First-principles data

r2SCAN run on Sc5ZnIn4 intermetallic [P4/mmm] (remark: metallic, and in good metals electrons carry most of the heat) finished: ratio of bulk to shear moduli (K/G) = 2.28, speed of longitudinal sound waves = 4.50 km/s, speed of sound (transverse waves) = 2.37 km/s, Debye sound velocity vD = 2.65 km/s, θD = 283 K, theoretical minimum κL = 0.66 W/(m·K)
r2SCAN run on niobium manganese carbide Nb3Mn3C [I41md] finished: mean Bader basin volume V_Bader of Nb = 15.0 Å3, mean Bader basin volume V_Bader of Mn = 14.5 Å3, mean Bader basin volume V_Bader of C = 11.5 Å3
r2SCAN+rVV10 with HSE06 band edges run on C4H4BrN2NaO3 [C2/c], Cl on O's site, site 8f at 0.15 0.36 0.86, in equilibrium with the phases into which the crystal would decompose finished: defect formation energy E^f for a mid-gap Fermi level = 2.58 eV
r2SCAN+rVV10 run on cadmium zinc tin antimonide CdZnSn2Sb4 [I-4] finished: main component Vzz of the EFG tensor at Sb = -25.3 ×10²¹ V/m², EFG asymmetry parameter η at the Sb site = 0.66, absolute value of the nuclear quadrupole coupling constant of antimony = 332 MHz, Sb NQR frequency ν_NQR (highest line) = 92.9 MHz
HSE06 run on a-O-Hf-Si-N (18.2 at.% Hf, 18.2 at.% Si and 18.2 at.% N, balance O), point defect Y_Hf (remark: this method missed its lab check in oxides; a learned potential made the glass) finished: σ[ε_vert(0→-1) − E_VBM] over sites = 0.20 eV
r2SCAN run on CsO12P4Y [P21/c] finished: effective mass of electrons = 0.58 m0
r2SCAN run on LaFeNi3Cu [P-6m2] finished: Ni 3d PDOS per atom integrated over occupied states = 8.8, mean energy of the filled nickel 3d states measured from the Fermi level = -1.97 eV, Cu 3d PDOS per atom integrated over occupied states = 9.7, mean energy of the filled copper 3d states measured from the Fermi level = -3.29 eV
r2SCAN run on Co7Al intermetallic [Fm-3m] finished: ρ = 8.21 g/cm3
r2SCAN run on holmium nickel phosphide HoNi2P2 [I4/mmm] finished: plasma energy ħω_p = 4.23 eV, rms electron group velocity at EF = 5.55 ×10⁵ m/s, electrical resistivity times electron MFP = 15.8 ×10⁻¹⁶ Ω m², smallest principal plasma frequency = 4.04 eV, largest principal value of ωp = 4.59 eV, figure of merit ρλ along the optimal transport axis = 13.2 ×10⁻¹⁶ Ω m²
r2SCAN+U run on CuCo3(PO4)4 [Pm], at 600 K finished: lattice thermal conductivity (kL) = 1.9 W/(m·K), isotopically pure lattice thermal conductivity = 1.9 W/(m·K), lattice contribution to the thermal conductivity with 100 nm grains = 1.8 W/(m·K), thermal diffusivity due to phonons = 0.60 mm²/s, CV per unit volume = 3.18 MJ/(m³ K), anharmonic linewidth/frequency (heat-capacity-weighted, %) = 4.8
r2SCAN run on EuNaO7P2 [P21/c] finished: elastic stiffness constant C11 = 172 GPa, elastic stiffness constant C12 = 42.4 GPa, elastic stiffness constant C13 = 53.4 GPa, elastic stiffness constant C22 = 113 GPa, elastic stiffness constant C23 = 42.2 GPa, elastic stiffness constant C33 = 162 GPa
r2SCAN+rVV10 run on RbVH2Cl8 [P-1] finished: effective mass of electrons = 7.50 m0
r2SCAN+rVV10 run on As2MgO10SnTi [P-1] finished: V/N = 12.5 A^3/atom
r2SCAN+rVV10 run on Y3NiSn2 intermetallic [Pnma] finished: ρ = 6.19 g/cm3, E_hull (compound itself excluded from the hull) = 12 meV atom⁻¹, energy of cohesion = 4.93 eV/atom, DOS at EF = 0.50 per eV per atom
r2SCAN run on silver magnesium iridium chloride AgMgIrCl6 [P-31c] finished: mean Bader basin volume V_Bader of Ag = 19.8 Å3, mean Bader basin volume V_Bader of Mg = 5.5 Å3, mean Bader basin volume V_Bader of Ir = 14.9 Å3, mean Bader basin volume V_Bader of Cl = 26.7 Å3
MACE-MPA-0 (machine-learned potential) run on Na2Nb2Se3S [P3m1] finished: lowest optical-branch frequency at the BZ center (negative for an imaginary mode) = 40.35 cm⁻¹